DFT results

compound	symmetry	system	expt.	method	calculated band gap [eV]
Na2PoI6	P-31m	-	-	DD-RSH-CAM with spin-orbit coupling	1.7
Bi7 O18 Ta3	C2/m	-	-	r²SCAN	2.9
Ga3 In1 O6	Cm	+1.2% biaxial strain in the (100) plane	(In0.25Ga0.75)2O3 (alloy): band gap = 4.55 eV (film)	GGA-PBE	1.3
Ne1 Te2	Pmmm	-	-	optB86b-vdW	0.0
Cs4 Se1 Sn1 Te2	Cm	-	-	HSE	2.6
Br2 Nb1 O1	P-1	-	-	r²SCAN+D4	1.1
Ta3W2Ru5	P2/m	+1% biaxial strain in the (001) plane	-	r²SCAN	0.0
As2 Mg2 Sr1	P-3m1	on the lattice of CaMg2As2	-	HSEsol	1.7
Ba1 Hf2 O6 Sr1	Imm2	-	-	HSE	5.5
PbSi3C3Sn	P3m1	on the lattice of GeSi3C3Sn	-	GGA-PBE	0.0
Ag1 Bi1 O8 W2	I-4	-	-	HSE	3.9
Cs1 P2 Ru2	I4/mmm	-	-	r²SCAN	0.0